With r2SCAN, we obtain for Sr2Ir2SnC (strontium iridium tin carbide) (space group Immm) a total spin moment of 0.00 μB/formula unit.
With PBE, we obtain for CsCoSn2S6 (cesium cobalt tin sulfide) (space group P-31m) a net magnetic moment of 0.00 μB/formula unit.
With r2SCAN, we obtain for the Cr-Cu-Au compound CrCu3Au12 (space group P4/mmm) a magnetic moment per formula unit of 4.54 μB.
Calculations on CaAuAs (calcium gold arsenide) (space group P6_3/mmc) with r2SCAN yield a total magnetic moment of 0.00 μB per formula unit.
With r2SCANh, we obtain for rock-salt cadmium oxide a net moment of 0.00 μB/formula unit.
Calculations on Er2BiN2 (erbium bismuth nitride) (space group I4/mmm) with PBEsol (remark: another spin order may be lower) yield a total spin moment of 5.65 μB per formula unit.
With LDA, we obtain for Br2Cl4K2Mo (space group C2/m) (remark: another spin order may be lower) a net magnetic moment of 2.00 μB/formula unit.
Calculations on the Fe-Co-Ag compound FeCo3Ag (space group Cmcm) with r2SCAN (remark: another spin order may be lower) yield a magnetic moment per formula unit of 8.12 μB.
Calculations on Y3AlH (space group Pm-3m) with r2SCAN yield a net moment of 2.14 μB/formula unit.
With r2SCAN+rVV10, we obtain for Rb3AcPu2Te6 (space group C2/m) a net magnetisation of 10.00 μB per formula unit.
Calculations on Cs2AcNp2O7 (cesium actinium neptunium oxide) (space group P2_1) with r2SCAN+U yield a total magnetic moment of 0.00 μB per formula unit.
Calculations on the Fe-Mn-Pt-Ni compound Fe2MnPt3Ni2 (space group Cmmm) with LDA (VWN) (remark: another spin order may be lower) yield a net magnetic moment of 10.99 μB per formula unit.
Calculations on lithium chromium titanate (LiCrTiO4) (space group P4_322) with r2SCAN+U yield a net magnetisation of 0.00 μB per formula unit.
With PBEsol, we obtain for RuCo3Si4 (ruthenium cobalt silicide) (space group R3) (remark: other calculations of this phase find no net moment) a total spin moment of 0.82 μB per formula unit.
Calculations on K2S22Se3 (space group C2) with r2SCAN+rVV10 yield a net magnetic moment of 0.00 μB per formula unit.
With r2SCAN+U, we obtain for lanthanum cobaltite (LaCoO3) (space group P2_1/m) a net moment of 0.00 μB/formula unit.
With r2SCAN, we obtain for CuZn2AlSe4 (space group I-4) a total spin moment of 0.00 μB/formula unit.
With r2SCAN, we obtain for the Pr-Au-Ga compound PrAu2Ga2 (space group P4/nmm) (remark: 4f moments left out) a magnetic moment per formula unit of 0.00 μB.
With HISS, we obtain for the Sc-Nb-Co compound Sc4NbCo5 (space group P4/mmm) (remark: other calculations of this phase find no net moment) a total magnetic moment of 2.40 μB per formula unit.
Calculations on Ge2InLiSe6 (space group Cc) with HSEsol yield a total spin moment of 0.00 μB/formula unit.
With r2SCAN, we obtain for LaIrO3 (lanthanum iridium oxide) (space group Pnma) a total spin moment per formula unit of 0.00 μB.
Calculations on CdRh2Se4 (cadmium rhodium selenide) (space group Fd-3m) with r2SCAN+rVV10 yield a net magnetisation of 0.00 μB per formula unit.
Calculations on Ge2Na6O7 (space group P-42_1m) with r2SCAN yield a total magnetic moment per formula unit of 0.00 μB.
Calculations on Tl2MnSnSe4 (thallium manganese tin selenide) (space group I-42m) with r2SCAN yield a magnetic moment of 0.00 μB per formula unit.